Calculated properties

compound  space group  functional  spectral width of the hyperbolic region [eV]  chroma √(a*² + b*²)  CIELAB L*  red–green coordinate a*  CIELAB yellow-blue coordinate b*  minimum principal-axis plasma energy ħω_p,min [eV]
SrPdN  P42/mmc  r²SCAN  0.96  12  56  12  2  0.56